Computed values

BiTlCs2O3 (P2_13), (1 1 0) facet
functional: r2SCAN meta-GGA
E_surf: 0.23 J/m^2

Pd3S (Cmcm), (1 0 0) facet, film 14.6 angstroms in thickness
functional: r2SCAN+SOC
remark: doubtful: it includes the strain energy of another functional's geometry
E_surf: 1.37 J/m^2

In2SeS2 (I41md), (101) surface
functional: r2SCAN meta-GGA
remark: may be polar
E_surf: 0.52 J/m^2

RhLaGe (C2/m), (0 0 1) facet, film 15.6 angstroms in thickness
functional: HSE06 hybrid DFT
remark: doubtful: it includes the strain energy of another functional's geometry
E_surf: 0.85 J/m^2

LaSr2Te3 (I4/mmm), (0 0 1) facet
functional: r2SCAN meta-GGA
E_surf: 0.33 J/m^2